Sc3Ni2Ge3 [Cmcm] | DFT (r2SCAN) | energy above hull: 4 meV/atom | cohesive energy: 4.99 eV/atom | states at Fermi level: 0.34 per eV per atom | unenhanced Sommerfeld coefficient: 6.40 mJ/(mol K²) | density: 5.95 g/cm³
hexagonal HfAuAl [P-6m2] | DFT (r2SCAN) | energy above hull: 30 meV/atom | cohesive energy: 5.06 eV/atom | states at Fermi level: 0.43 per eV per atom | unenhanced Sommerfeld coefficient: 3.03 mJ/(mol K²) | density: 12.38 g/cm³ | formation energy with spin-orbit coupling: -0.627 eV/atom
Ba2Co2As2N [P-1] | DFT (r2SCAN) | energy above hull: 4 meV/atom | cohesive energy: 4.18 eV/atom | states at Fermi level: 0.34 per eV per atom | unenhanced Sommerfeld coefficient: 5.60 mJ/(mol K²) | density: 6.19 g/cm³
tetragonal Ta3WRu2 [P4/mmm] | DFT (r2SCAN) | energy above hull: 27 meV/atom | cohesive energy: 7.74 eV/atom | states at Fermi level: 0.54 per eV per atom | unenhanced Sommerfeld coefficient: 7.68 mJ/(mol K²) | density: 15.96 g/cm³ | formation energy with spin-orbit coupling: -0.340 eV/atom
hexagonal Mg3IrPd2Ga3 [P-62m] | DFT (r2SCAN) | energy above hull: 46 meV/atom | cohesive energy: 3.78 eV/atom | states at Fermi level: 0.31 per eV per atom | unenhanced Sommerfeld coefficient: 6.66 mJ/(mol K²) | density: 7.90 g/cm³ | formation energy with spin-orbit coupling: -0.550 eV/atom
monoclinic RbAcRhO3 [C2/m] | DFT (r2SCAN) | energy above hull: 28 meV/atom | cohesive energy: 5.16 eV/atom | states at Fermi level: 0.13 per eV per atom | unenhanced Sommerfeld coefficient: 1.92 mJ/(mol K²) | density: 7.26 g/cm³ | formation energy with spin-orbit coupling: -2.118 eV/atom
rhombohedral La8Ge3Se5 [R-3m] | r²SCAN+rVV10 | energy above hull: 4 meV/atom | cohesive energy: 5.58 eV/atom | states at Fermi level: 0.28 per eV per atom | unenhanced Sommerfeld coefficient: 10.6 mJ/(mol K²) | density: 6.10 g/cm³
tetragonal ScCo2As2 [P4/nmm] | DFT (r2SCAN) | energy above hull: 166 meV/atom | cohesive energy: 4.40 eV/atom | states at Fermi level: 0.49 per eV per atom | unenhanced Sommerfeld coefficient: 5.80 mJ/(mol K²) | density: 7.11 g/cm³
tetragonal BaIr2In2 [I4/mmm] | DFT (r2SCAN) | energy above hull: 10 meV/atom | cohesive energy: 4.61 eV/atom | states at Fermi level: 0.46 per eV per atom | unenhanced Sommerfeld coefficient: 5.45 mJ/(mol K²) | density: 10.63 g/cm³ | formation energy with spin-orbit coupling: -0.383 eV/atom
CaMg4Pd [Pmma] | DFT (r2SCAN) | energy above hull: 11 meV/atom | cohesive energy: 2.50 eV/atom | states at Fermi level: 0.48 per eV per atom | unenhanced Sommerfeld coefficient: 6.78 mJ/(mol K²) | density: 2.87 g/cm³
tetragonal Mg4NiGa [I4/mcm] | DFT (r2SCAN) | energy above hull: 87 meV/atom | cohesive energy: 2.49 eV/atom | states at Fermi level: 0.37 per eV per atom | unenhanced Sommerfeld coefficient: 5.28 mJ/(mol K²) | density: 3.34 g/cm³
Y4PdPt5 [C2/m] | DFT (r2SCAN) | energy above hull: 6 meV/atom | cohesive energy: 6.13 eV/atom | states at Fermi level: 0.50 per eV per atom | unenhanced Sommerfeld coefficient: 11.7 mJ/(mol K²) | density: 11.69 g/cm³ | formation energy with spin-orbit coupling: -1.196 eV/atom
tetragonal Ni15Al4Ge [P4/mmm] | DFT (r2SCAN) | energy above hull: 1 meV/atom | cohesive energy: 4.79 eV/atom | states at Fermi level: 0.57 per eV per atom | unenhanced Sommerfeld coefficient: 27.0 mJ/(mol K²) | density: 8.03 g/cm³
MgRhPt2 [Cmmm] | DFT (r2SCAN) | energy above hull: 19 meV/atom | cohesive energy: 5.15 eV/atom | states at Fermi level: 0.74 per eV per atom | unenhanced Sommerfeld coefficient: 7.00 mJ/(mol K²) | density: 14.5 g/cm³ | formation energy with spin-orbit coupling: -0.504 eV/atom
cubic TaSi [P213] | DFT (r2SCAN) | energy above hull: 118 meV/atom | cohesive energy: 6.77 eV/atom | states at Fermi level: 0.30 per eV per atom | unenhanced Sommerfeld coefficient: 1.40 mJ/(mol K²) | density: 11 g/cm³ | formation energy with spin-orbit coupling: -0.470 eV/atom
tetragonal AgCu2MnS4 [I-42m] | DFT (r2SCAN) | energy above hull: 66 meV/atom | cohesive energy: 3.63 eV/atom | states at Fermi level: 0.47 per eV per atom | unenhanced Sommerfeld coefficient: 8.96 mJ/(mol K²) | density: 4.58 g/cm³
tetragonal LaEuIr2B2N2 [P4mm] | DFT (r2SCAN) | energy above hull: 0.0 meV/atom | cohesive energy: 6.45 eV/atom | states at Fermi level: 0.59 per eV per atom | unenhanced Sommerfeld coefficient: 11.12 mJ/(mol K²) | density: 10.78 g/cm³ | formation energy with spin-orbit coupling: -1.155 eV/atom
hexagonal PrMg2Cu9 [P63/mmc] | DFT (r2SCAN) | energy above hull: 0.0 meV/atom | states at Fermi level: 0.37 per eV per atom | unenhanced Sommerfeld coefficient: 10.6 mJ/(mol K²) | density: 7.21 g/cm³
ScZrNi4Al2 [P-6m2] | DFT (r2SCAN) | energy above hull: 22 meV/atom | cohesive energy: 5.05 eV/atom | states at Fermi level: 0.81 per eV per atom | unenhanced Sommerfeld coefficient: 15.20 mJ/(mol K²) | density: 6.12 g/cm³
Mg3IrSi3 [C2/m] | DFT (r2SCAN) | energy above hull: 48 meV/atom | cohesive energy: 4.12 eV/atom | states at Fermi level: 0.27 per eV per atom | unenhanced Sommerfeld coefficient: 4.48 mJ/(mol K²) | density: 4.78 g/cm³ | formation energy with spin-orbit coupling: -0.357 eV/atom
monoclinic Ca2Pt2Zn3 [C2/m] | DFT (r2SCAN) | energy above hull: 28 meV/atom | cohesive energy: 3.58 eV/atom | states at Fermi level: 0.45 per eV per atom | unenhanced Sommerfeld coefficient: 7.42 mJ/(mol K²) | density: 8.07 g/cm³ | formation energy with spin-orbit coupling: -0.711 eV/atom
Pt12ZnSb3 [P4/mmm] | DFT (r2SCAN) | energy above hull: 81 meV/atom | cohesive energy: 5.05 eV/atom | states at Fermi level: 0.41 per eV per atom | unenhanced Sommerfeld coefficient: 15.5 mJ/(mol K²) | density: 17.76 g/cm³ | formation energy with spin-orbit coupling: -0.182 eV/atom
hexagonal Sc6NiAl2 [P-62m] | DFT (r2SCAN) | energy above hull: 23 meV/atom | cohesive energy: 4.35 eV/atom | states at Fermi level: 0.73 per eV per atom | unenhanced Sommerfeld coefficient: 15.48 mJ/(mol K²) | density: 3.36 g/cm³
orthorhombic LaCuZnAl2 [Imm2] | DFT (r2SCAN) | energy above hull: 56 meV/atom | cohesive energy: 3.72 eV/atom | states at Fermi level: 0.44 per eV per atom | unenhanced Sommerfeld coefficient: 5.20 mJ/(mol K²) | density: 5.49 g/cm³